Computed values

Within r²SCAN (on a learned potential's structures, which DFT didn't relax again where its forces were small, with any size correction from that potential's own relaxations), ZrSnO4 [Cmmm] (ion: Cu, by: interstitial, directions: 1) is found to have a migration barrier for interstitial Cu along the easiest path of 0.227 eV.